First-principles data

We ran r²SCAN on Rh5Zn2SiB2 (space group #127) and found that its N_4d(EF) of Rh in states/(eV·Rh atom) is 0.30, its N_3d(EF) of Zn in states/(eV·Zn atom) is 0.005, its N_3p(EF) of Si in states/(eV·Si atom) is 0.094 and its N_2p(EF) of B in states/(eV·B atom) is 0.073.

When Ba2TaAs3 (space group #63) is calculated with r²SCAN+rVV10, the N_5d(EF) of Ba in states/(eV·Ba atom) is 0.30, the N_5d(EF) of Ta in states/(eV·Ta atom) is 0.68, the N_4s(EF) of As in states/(eV·As atom) is 0.013 and the N_4p(EF) of As in states/(eV·As atom) is 0.15.